When Cu2MgSiSe4 in Pmn21 is calculated with r²SCAN, the rms displacement along one axis (Mg, 0 K) is 6.2 pm, the rms displacement along one axis (Mg, 300 K) is 12.2 pm, the rms displacement along one axis (Si, 0 K) is 4.8 pm, the rms displacement along one axis (Si, 300 K) is 9.1 pm, the rms displacement along one axis (Cu, 0 K) is 5.4 pm and the rms displacement along one axis (Cu, 300 K) is 13.2 pm.
When Ba4Te2SeS in No. 10 is calculated with r²SCAN, the rms displacement along one axis (Ba, 0 K) is 4.1 pm and the rms displacement along one axis (Ba, 300 K) is 10.9 pm.
When AgAuP3 in C2/m is calculated with r²SCAN (remark: By 300 K the gap moves by over half of itself, which is too much for a theory of second order), the rms displacement along one axis (P, 0 K) is 4.8 pm, the rms displacement along one axis (P, 300 K) is 9.3 pm, the rms displacement along one axis (Ag, 0 K) is 4.8 pm, the rms displacement along one axis (Ag, 300 K) is 14.0 pm, the rms displacement along one axis (Au, 0 K) is 3.8 pm and the rms displacement along one axis (Au, 300 K) is 11.1 pm.